Simulation summary

At the PET-OMat-S (machine-learned potential) level, MnRhIrSi (F-43m) shows a unit cell volume (Z = 4) of 215.6 Å³ and a volume per atom of 13.47 Å³. At the r²SCAN level, AcCa2I4P (P3m1, trigonal) shows a unit cell volume (Z = 1) of 319.4 Å³. At the PET-OMAD-S (machine-learned potential) level, InO4W (Pmmm, orthorhombic) shows a unit cell volume of 146.7 Å³, a number of formula units Z of 2 and a volume per atom of 12.22 Å³. At the GGA-PBEsol level, BiTe (bismuth monotelluride) (R-3m, rhombohedral) shows a unit cell volume (hexagonal axes, 6 atoms) of 191.6 Å³ and a volume per atom of 31.94 Å³. At the GGA-PBEsol level, BCdH5 (C2/c, monoclinic) shows a unit cell volume of 272.1 Å³ and a number of formula units Z of 4. At the PBE+U level, FeLi2O6Si2 (C2/c, monoclinic) shows a unit cell volume (Z = 4) of 535.5 Å³. According to r²SCAN+U, K4NpO8Pu3 (R-3m, rhombohedral) has a unit cell volume (hexagonal axes, Z = 3) of 841.9 Å³. At the SevenNet-0 (machine-learned potential) level, AlCdInO4 (R3m) shows a unit cell volume (hexagonal axes, Z = 3) of 267.4 Å³. According to revPBE, cotunnite (PbCl2) (Pnma) has a unit cell volume (Z = 4) of 520.2 Å³. According to r²SCAN, Ce2S5Si (P21/c, monoclinic) has a unit cell volume (Z = 4) of 736.3 Å³. According to HSE06+D3, Ba2BiInS5 (Cmc21) has a unit cell volume (36 atoms) of 938.2 Å³. At the GGA-PBEsol level, NaSbSe3 (C2/m) shows a unit cell volume (20 atoms) of 564.4 Å³. At the GGA-PBE level, Cd3MgO8Zn4 (P3m1, trigonal) shows a unit cell volume of 224.2 Å³ and a number of formula units Z of 1. According to HSE, CrSi2 (chromium disilicide) (I4/mmm, tetragonal) has a unit cell volume (Z = 2) of 68.84 Å³ and a volume per atom of 11.47 Å³. At the r²SCANh level, LaNaOS (P4/nmm, tetragonal) shows a unit cell volume (8 atoms) of 158.6 Å³. At the GGA-PBE level, L10 PtZn shows a unit cell volume of 29.25 Å³, a number of formula units Z of 1 and a volume per atom of 14.63 Å³. According to HISS, Ag3Au4 (I4/mmm, tetragonal) has a unit cell volume of 246.1 Å³, a number of atoms in the cell of 14 and a volume per atom of 17.58 Å³. According to LDA, FeV2W (P4/mmm, tetragonal) has a unit cell volume of 50.27 Å³, a number of atoms in the cell of 4 and a volume per atom of 12.57 Å³. At the r²SCAN level, BiO6PZn2 (Pnma, orthorhombic) shows a unit cell volume of 490.8 Å³ and a number of atoms in the cell of 40. According to GGA-PBEsol, Br6PRb (C2/m, monoclinic) has a unit cell volume of 536.2 Å³ and a number of formula units Z of 2. At the r²SCAN level, Pd3Se8 (R-3, rhombohedral) shows a unit cell volume (hexagonal axes) of 710.8 Å³, a number of formula units Z of 3 and a volume per atom of 21.54 Å³. According to r²SCAN, N4TaTi4 (I4/m, tetragonal) has a unit cell volume of 191.2 Å³ and a number of atoms in the cell of 18. At the PET-OMat-S (machine-learned potential) level, AlCl8Cu2Ga (C2, monoclinic) shows a unit cell volume of 663.5 Å³ and a number of formula units Z of 2. At the r²SCAN level, MgMn4Ni4Pt (R-3m, rhombohedral) shows a unit cell volume (hexagonal axes, 30 atoms) of 396.6 Å³.